According to DFT-r2SCAN, ErAuPb [F-43m, cubic] (remark: 4f levels left out) has a hull distance of 0.0 meV/atom, a density of states at the Fermi energy of 0.04 per eV per atom, an unenhanced Sommerfeld coefficient γ of 0.27 mJ/(mol K²), a ρ of 12.4 g/cc and a heat of formation with spin-orbit effects included of -0.807 eV/atom.
According to DFT-r2SCAN, SrCa2Pd2 [P4/mbm, tetragonal] has a hull distance of 63 meV/atom, a cohesive energy per atom of 3.36 eV/atom, a density of states at the Fermi energy of 0.29 per eV per atom, an unenhanced Sommerfeld coefficient γ of 3.35 mJ/(mol K²) and a ρ of 4.73 g/cc.
At the DFT-r2SCAN level, BaCu2Si [P63/mmc] shows a hull distance of 0.0 meV/atom, a cohesive energy per atom of 3.92 eV/atom, a density of states at the Fermi energy of 0.38 per eV per atom, an unenhanced Sommerfeld coefficient γ of 3.60 mJ/(mol K²) and a ρ of 5.72 g/cc.
At the DFT-r2SCAN level, CuGa4 [Cmcm, orthorhombic] shows a hull distance of 64 meV/atom, a cohesive energy per atom of 3.05 eV/atom, a density of states at the Fermi energy of 0.34 per eV per atom, an unenhanced Sommerfeld coefficient γ of 4.00 mJ/(mol K²) and a ρ of 6.71 g/cc.
According to DFT-r2SCAN, Ca2YCu2 [P4/mbm, tetragonal] has a hull distance of 92 meV/atom, a cohesive energy per atom of 3.27 eV/atom, a density of states at the Fermi energy of 0.60 per eV per atom, an unenhanced Sommerfeld coefficient γ of 7.10 mJ/(mol K²) and a ρ of 3.93 g/cc.
At the DFT-r2SCAN level, Cu5Au2Zn2 [C2, monoclinic] shows a hull distance of 34 meV/atom, a cohesive energy per atom of 3.33 eV/atom, a density of states at the Fermi energy of 0.26 per eV per atom, an unenhanced Sommerfeld coefficient γ of 5.49 mJ/(mol K²), a ρ of 11.65 g/cc and a heat of formation with spin-orbit effects included of -0.086 eV/atom.
At the DFT-r2SCAN level, Tl4Cu3F10 [I4/mmm] shows a hull distance of 23 meV/atom, a cohesive energy per atom of 3.58 eV/atom, a density of states at the Fermi energy of 0.13 per eV per atom, an unenhanced Sommerfeld coefficient γ of 5.3 mJ/(mol K²), a ρ of 7.77 g/cc and a heat of formation with spin-orbit effects included of -1.841 eV/atom.
At the DFT-r2SCAN level, Sc3CoB7 [Cmcm] shows a hull distance of 27 meV/atom, a cohesive energy per atom of 6.24 eV/atom, a density of states at the Fermi energy of 0.34 per eV per atom, an unenhanced Sommerfeld coefficient γ of 8.8 mJ/(mol K²) and a ρ of 4.20 g/cc.
At the DFT-r2SCAN level, Ta3V2Mo [Cmmm, orthorhombic] shows a hull distance of 72 meV/atom, a cohesive energy per atom of 6.55 eV/atom, a density of states at the Fermi energy of 0.84 per eV per atom, an unenhanced Sommerfeld coefficient γ of 11.94 mJ/(mol K²), a ρ of 12.59 g/cc and a heat of formation with spin-orbit effects included of -0.087 eV/atom.
According to DFT-r2SCAN, Zr2Ru5AlSi2 [P4/mbm, tetragonal] has a hull distance of 0.0 meV/atom, a cohesive energy per atom of 6.37 eV/atom, a density of states at the Fermi energy of 0.32 per eV per atom, an unenhanced Sommerfeld coefficient γ of 7.5 mJ/(mol K²) and a ρ of 8.55 g/cc.
At the DFT-r2SCAN level, Sc3MgIr8 [P3m1] shows a hull distance of 0.0 meV/atom, a cohesive energy per atom of 6.63 eV/atom, a density of states at the Fermi energy of 0.42 per eV per atom, an unenhanced Sommerfeld coefficient γ of 11.8 mJ/(mol K²), a ρ of 14.29 g/cc and a heat of formation with spin-orbit effects included of -0.741 eV/atom.
According to DFT-r2SCAN, LaPd2Zn3 [P6/mmm, hexagonal] has a hull distance of 0.0 meV/atom, a cohesive energy per atom of 3.40 eV/atom, a density of states at the Fermi energy of 0.64 per eV per atom, an unenhanced Sommerfeld coefficient γ of 9.06 mJ/(mol K²) and a ρ of 8.39 g/cc.
At the DFT-r2SCAN level, Co2Rh3Ir3 [Immm] shows a hull distance of 50 meV/atom, a cohesive energy per atom of 5.87 eV/atom, a density of states at the Fermi energy of 0.96 per eV per atom, an unenhanced Sommerfeld coefficient γ of 18.08 mJ/(mol K²), a ρ of 15.7 g/cc and a heat of formation with spin-orbit effects included of 0.015 eV/atom.
According to DFT-r2SCAN, YMoFe11 [Imm2, orthorhombic] has a hull distance of 55 meV/atom, a cohesive energy per atom of 4.65 eV/atom, a density of states at the Fermi energy of 0.65 per eV per atom, an unenhanced Sommerfeld coefficient γ of 19.8 mJ/(mol K²) and a ρ of 7.63 g/cc.
At the DFT-r2SCAN level, Zr5TiCo6 [C2/m] shows a hull distance of 70 meV/atom, a cohesive energy per atom of 5.39 eV/atom, a density of states at the Fermi energy of 0.49 per eV per atom, an unenhanced Sommerfeld coefficient γ of 13.8 mJ/(mol K²) and a ρ of 7.52 g/cc.
According to DFT-r2SCAN, Ti3P-type Nb3Si [P42/n] has a hull distance of 11 meV/atom, a cohesive energy per atom of 6.47 eV/atom, a density of states at the Fermi energy of 0.60 per eV per atom, an unenhanced Sommerfeld coefficient γ of 5.64 mJ/(mol K²) and a ρ of 7.49 g/cc. In the lab, it shows a density of 7.53 g/cm³ (Ti3P type). In the lab, Nb3Si (A15, Pm-3n) shows a Sommerfeld coefficient of 24 mJ/(mol K²).
At the DFT-r2SCAN level, SrZn2GaGe [I4mm, tetragonal] shows a hull distance of 0.0 meV/atom, a cohesive energy per atom of 2.74 eV/atom, a density of states at the Fermi energy of 0.23 per eV per atom, an unenhanced Sommerfeld coefficient γ of 2.75 mJ/(mol K²) and a ρ of 5.98 g/cc.
At the DFT-r2SCAN level, CaMg15 [P-6m2, hexagonal] shows a hull distance of 37 meV/atom, a cohesive energy per atom of 1.72 eV/atom, a density of states at the Fermi energy of 0.45 per eV per atom, an unenhanced Sommerfeld coefficient γ of 17.0 mJ/(mol K²) and a ρ of 1.77 g/cc.
According to DFT-r2SCAN, Cu4AuZn4 [I4/mmm] has a hull distance of 29 meV/atom, a cohesive energy per atom of 2.87 eV/atom, a density of states at the Fermi energy of 0.26 per eV per atom, an unenhanced Sommerfeld coefficient γ of 5.58 mJ/(mol K²), a ρ of 10.03 g/cc and a heat of formation with spin-orbit effects included of -0.106 eV/atom.
According to DFT-r2SCAN, MoInSn [Fddd, orthorhombic] has a hull distance of 103 meV/atom, a cohesive energy per atom of 3.69 eV/atom, a density of states at the Fermi energy of 0.48 per eV per atom, an unenhanced Sommerfeld coefficient γ of 3.42 mJ/(mol K²), a ρ of 8.58 g/cc and a heat of formation with spin-orbit effects included of 0.077 eV/atom.
At the DFT-r2SCAN level, YCu8In3 [R3m, rhombohedral] shows a hull distance of 12 meV/atom, a cohesive energy per atom of 3.70 eV/atom, a density of states at the Fermi energy of 0.19 per eV per atom, an unenhanced Sommerfeld coefficient γ of 5.3 mJ/(mol K²) and a ρ of 8.64 g/cc.
According to DFT-r2SCAN, BaLaIrO6 [P312, trigonal] has a hull distance of 157 meV/atom, a cohesive energy per atom of 5.36 eV/atom, a density of states at the Fermi energy of 0.59 per eV per atom, an unenhanced Sommerfeld coefficient γ of 12.51 mJ/(mol K²), a ρ of 5.98 g/cc and a heat of formation with spin-orbit effects included of -2.021 eV/atom.
At the DFT-r2SCAN level, SrHfZrIr2 [I-4m2, tetragonal] shows a hull distance of 57 meV/atom, a cohesive energy per atom of 6.39 eV/atom, a density of states at the Fermi energy of 0.72 per eV per atom, an unenhanced Sommerfeld coefficient γ of 8.50 mJ/(mol K²), a ρ of 10.76 g/cc and a heat of formation with spin-orbit effects included of -0.772 eV/atom.
At the DFT-r2SCAN level, Hf5Rh4Zn [P4/mmm, tetragonal] shows a hull distance of 52 meV/atom, a cohesive energy per atom of 6.26 eV/atom, a density of states at the Fermi energy of 0.67 per eV per atom, an unenhanced Sommerfeld coefficient γ of 15.9 mJ/(mol K²), a ρ of 13.15 g/cc and a heat of formation with spin-orbit effects included of -0.760 eV/atom.